According to PBE+U, Zn2Cr3SbO8 (C2/m) has a cell volume V of 332.9 Å³ and a number of formula units Z of 2.
According to mBEEF, ordered Hf<sub>0.5</sub>Zr<sub>0.5</sub>O<sub>2</sub> (I-4m2, no. 119) has a unit cell volume (12 atoms) of 168.2 Å³.
According to PBEsol, HgCdMgS<sub>3</sub> (Imm2, no. 44) has a unit cell volume of 289.8 Å³, a number of formula units Z of 2 and a volume per atom of 24.15 Å³.
At the PBEsol level, Si<sub>3</sub>C<sub>2</sub>Ge (I-4m2, no. 119) shows a unit-cell volume of 158.2 Å³ and a number of formula units Z of 2.
At the r2SCAN level, Ca3Cu2O4Cl2 (I4/mmm) shows a unit cell volume (Z = 2) of 317.3 Å³.
According to r2SCAN, BeNa<sub>2</sub>PH (P2<sub>1</sub>/m, no. 11) has a unit-cell volume (Z = 2) of 164.2 Å³.
At the PBEsol level, Ta<sub>2</sub>ZrHfO<sub>8</sub> (C222, no. 21) shows a unit cell volume of 320.2 Å³ and a number of atoms in the cell of 24.
According to PBEsol, Fe<sub>3</sub>W<sub>2</sub>Sb (P6<sub>3</sub>/mmc, no. 194) has a unit cell volume (Z = 2) of 160.9 Å³ and a volume per atom of 13.40 Å³.